Compound & Space group & Theory & Result \\
\hline
cubic Ca$_6$LaTe$_8$ & Fm$\bar{3}$m, cubic & r2SCAN+rVV10 & La 5d PDOS per atom integrated over occupied states 2.0; La 4f PDOS per atom integrated over occupied states 0.2; lanthanum 4f band centre (filled states only, Fermi level at zero) -0.71 eV; Te 5s PDOS per atom integrated over occupied states 1.8; tellurium 5s band centre (filled states only, Fermi level at zero) -9.83 eV; Te 5p PDOS per atom integrated over occupied states 5.1 \\
orthorhombic FeLa$_3$LiO$_8$Sr & Amm2, orthorhombic & r2SCAN+U & O 2p PDOS per atom integrated over occupied states 4.9; VBM-referenced center of mass of the occupied O 2p partial DOS -1.93 eV \\
tetragonal Ag$_3$Mg$_4$Rh & P4/mmm, tetragonal & r2SCAN meta-GGA & Rh 4d PDOS per atom integrated over occupied states 8.9; rhodium 4d band centre (filled states only, Fermi level at zero) -2.02 eV; Ag 4d PDOS per atom integrated over occupied states 9.9; silver 4d band centre (filled states only, Fermi level at zero) -5.37 eV \\
orthorhombic Cu$_3$SiY$_2$ & Pmm2, orthorhombic & r2SCAN meta-GGA & Y 4d PDOS per atom integrated over occupied states 2.2; yttrium 4d band centre (filled states only, Fermi level at zero) -2.37 eV; Cu 3d PDOS per atom integrated over occupied states 9.7; copper 3d band centre (filled states only, Fermi level at zero) -3.31 eV; Si 3p PDOS per atom integrated over occupied states 3.3; silicon 3p band centre (filled states only, Fermi level at zero) -2.75 eV \\